According to HSE06, Ti3Se2 (I4/mmm) has a calculated band gap of 0.00 eV.
At the r²SCAN level, Y2Ru2Sn (Immm) shows a density of 7.71 g/cm³, an energy above competing phases of 46 meV/atom, a cohesive energy of 5.32 eV/atom and a states at Fermi level of 0.67 per eV per atom.
At the r²SCAN level, Ac2AgOsO8 (P-1) shows a mean Bader charge (Ag) of 1.00 e, a mean Bader charge (Ac) of 2.35 e, a mean Bader charge (Os) of 2.83 e and a mean Bader charge (O) of -1.07 e.
At the r²SCAN+rVV10 level, non-crystalline (Al2O3)0.587(SiO2)0.413 (remark: a learned potential made the glass) shows a density of 2.899 g/cm³, a Young's modulus of 125.586 GPa, a mean coordination of the cations of 4.441, a mean bond length of 1.771 Å and a formation energy of -3.123 eV/atom.
According to optB88-vdW, UB2 (P6/mmm) has a magnetic moment of 0.00 μB per atom.
According to r²SCAN+rVV10, NiNTe (P2_1/c) has a formation energy of -0.05 eV per atom.
At the r²SCAN level, Sr2AgAuCo2Si4 (C222) shows a density of states within about 0.2 eV of the Fermi level of 0.389 states/eV per atom, a spin polarisation near the Fermi level of -8.83 % and a largest spin moment on one atom of 1.602 μB.
At the HSE06 level, free carriers (electrons) in Ba2PrSbO6 (Fm-3m) shows a Seebeck coefficient at 300 K (doping 1e+18 per cm³) of -363 μV/K, a Seebeck coefficient at 300 K (doping 1e+19 per cm³) of -177 μV/K, a Seebeck coefficient at 300 K (doping 1e+20 per cm³) of -56 μV/K and a Seebeck coefficient at 300 K (doping 1e+21 per cm³) of -42 μV/K.
At the r²SCAN level, Ba3Sb2O8 (R-3m) (remark: has imaginary modes; without LO-TO splitting) shows a highest zone-center phonon of 772 cm⁻¹.
According to PBEsol, YInSc2Te2 (P4mm) (-0.8% biaxial strain in the (001) plane) (remark: without LO-TO splitting) has a highest zone-center phonon of 268 cm⁻¹.
At the r²SCAN level, Ca4Ta2O9 (P2_1/c) shows a highest phonon frequency of 817 cm-1, a highest longitudinal phonon frequency at gamma of 817 cm-1, a mean phonon frequency of 336 cm-1, a Debye temperature of the mean phonon frequency of 645 K, a widest phonon gap of 55 cm-1 and a zero point energy of 62.5 meV/atom.
According to r²SCAN, LiPaTa2O8 (C2/m) has an electrons per atom (filled shells, O 2p) of 4.8 and a band centre from the valence band top (filled shells, O 2p) of -2.39 eV.
At the r²SCAN level, CoRhF6 (R-3) shows a volume of 11.8 Å³ per atom.
According to r²SCAN + spin-orbit coupling, K2PI5 (I4mm) has a r2SCAN gap with the coupling of 1.75 eV.
At the r²SCAN level, AgAu3ZnGa (P2_1/m) shows a formation energy of -0.10 eV per atom.
At the r²SCAN level, Fr3ThF7 (Cm) shows a hole mass (at 13° from [101]) of 7.5 m_e, a hole mass (along b) of 29 m_e and a hole mass (along [10−1]) of 40 m_e.